Simulation summary

AgCuZnF6 (space group P-31c, no. 163) | DFT (r2SCAN) | band-gap shift per unit pressure -31.4 meV/GPa | calculated change in band gap per unit volumetric strain 1.93 eV | calculated direct-gap volume deformation potential aV 1.93 eV | logarithmic volume derivative of the magnetic moment 0.77 | modulus of hydrostatic compression 61.5 GPa
MnP4O12 (space group P2_1, no. 4) | r2SCAN+U | band-gap shift per unit pressure 97.3 meV/GPa | calculated change in band gap per unit volumetric strain -2.57 eV | logarithmic volume derivative of the magnetic moment 0.09 | modulus of hydrostatic compression 26.4 GPa